Computed values

ScNa2KCl6 (space group R3, #146) by r2SCAN+rVV10 -> mean atomic volume 26.1 A^3/atom